Simulation summary

tetragonal HfMoN$_{2}$ in P4/mmm
functional: SevenNet-0 (machine-learned potential)
conventional cell volume: 43.89 Å³
number of formula units Z: 1
volume per atom: 10.97 Å³

CsCu2Br3 in Cmcm
functional: PET-OMAD-S (machine-learned potential)
conventional cell volume (Z = 4): 668.5 Å³

tetragonal CdLi$_{2}$Se$_{4}$Si in I$\bar{4}$
functional: PET-OMat-S (machine-learned potential)
conventional cell volume (16 atoms): 398.8 Å³
volume per atom: 24.93 Å³

Cd6Au in R-3
functional: LDA
remark: doubtful: it relaxed to a cell whose proportions differ from the given one's by over 8%
conventional cell volume (hexagonal axes, Z = 3): 401.2 Å³

monoclinic Ni$_{3}$O$_{4}$Zn in C2/m
functional: PBE
conventional cell volume (Z = 4): 303.0 Å³

orthorhombic AlFeSc in Amm2
functional: r2SCAN
conventional cell volume: 389.0 Å³
number of atoms in the cell: 24

tetragonal Lu$_{2}$MgPd$_{3}$ in P4/mmm
functional: PBEsol
conventional cell volume (Z = 1): 109.5 Å³

tetragonal NbO$_{4}$Pd in I4$_{1}$md
functional: r2SCAN
conventional cell volume: 281.0 Å³
number of atoms in the cell: 24

tetragonal In$_{2}$LaSn in P4/mmm
functional: r2SCAN
conventional cell volume (4 atoms): 109.2 Å³

hexagonal AgGaLa in P6$_{3}$/mmc
functional: HSE06
conventional cell volume (Z = 2): 146.6 Å³
volume per atom: 24.44 Å³

Fr5BrClI3 in Cm
functional: SOGGA
conventional cell volume: 1059 Å³
number of atoms in the cell: 20

YRhF6 in R-3
functional: PBEsol
remark: doubtful
conventional cell volume (hexagonal axes): 374.4 Å³
number of formula units Z: 3

hexagonal close-packed tin
functional: GFN1-xTB (tight binding)
conventional cell volume: 40.07 Å³
number of atoms in the cell: 2

tetragonal Au$_{2}$MgMn in P4/mmm
functional: r2SCAN
conventional cell volume: 67.95 Å³
number of atoms in the cell: 4

tetragonal CuFSeSr in P4/nmm
functional: r2SCAN
conventional cell volume: 145.4 Å³
number of atoms in the cell: 8
volume per atom: 18.18 Å³

tetragonal LaPo$_{2}$Y in P4/mmm
functional: r2SCAN+rVV10+SOC
conventional cell volume: 135.4 Å³
number of atoms in the cell: 4

K2MgZnF6 in Fm-3m
functional: LDA
conventional cell volume (40 atoms): 489.7 Å³

Mg2Si in Pnma
functional: r2SCAN
conventional cell volume (12 atoms): 234.6 Å³
volume per atom: 19.55 Å³

tetragonal Ga$_{2}$Mn$_{3}$ in I4/mmm
functional: r2SCAN
conventional cell volume (Z = 2): 142.2 Å³
volume per atom: 14.22 Å³

tetragonal Be$_{3}$CdO$_{4}$ in I$\bar{4}$2m
functional: r2SCAN
conventional cell volume (Z = 2): 139.6 Å³
volume per atom: 8.725 Å³

orthorhombic NbSbTi$_{2}$ in Ama2
functional: SevenNet-0 (machine-learned potential)
conventional cell volume (Z = 4): 290.5 Å³
volume per atom: 18.15 Å³

monoclinic MoSi$_{4}$Ta$_{3}$ in Pm
functional: PET-OMat-S (machine-learned potential)
conventional cell volume (Z = 1): 121.2 Å³

hexagonal FeMnSi in P$\bar{6}$2m
functional: r2SCAN
conventional cell volume: 108.7 Å³
number of atoms in the cell: 9

monoclinic Hf$_{2}$NiPt in P2$_{1}$/m
functional: r2SCAN
conventional cell volume (Z = 2): 138.3 Å³

Zr2Zn2AlIn3 in Fmmm
functional: HSE06
conventional cell volume (32 atoms): 617.2 Å³

Cd3TeSe2 in C2
functional: bond-order (force field)
remark: doubtful: it relaxed to a cell whose proportions differ from the given one's by over 8%
conventional cell volume: 633.5 Å³
number of formula units Z: 4

trigonal yttrium scandate (YScO$_{3}$) in P3m1
functional: LAK
conventional cell volume (5 atoms): 63.48 Å³

hexagonal GeIr in P6$_{3}$mc
functional: HSE06
conventional cell volume: 82.23 Å³
number of formula units Z: 2
volume per atom: 20.56 Å³

cubic GeHf in Fm$\bar{3}$m
functional: PBEsol+SOC
conventional cell volume (Z = 4): 155.1 Å³
volume per atom: 19.38 Å³

orthorhombic lead sulfide (PbS) in Pnma
functional: r2SCAN+rVV10
conventional cell volume: 209.5 Å³
number of formula units Z: 4
volume per atom: 26.19 Å³

tetragonal HgSeSn$_{4}$Te$_{4}$ in I4mm
functional: PET-OMAD-S (machine-learned potential)
conventional cell volume: 585.0 Å³
number of atoms in the cell: 20

orthorhombic Ca$_{3}$H$_{2}$Pb in Cmcm
functional: PBEsol
conventional cell volume (Z = 4): 516.2 Å³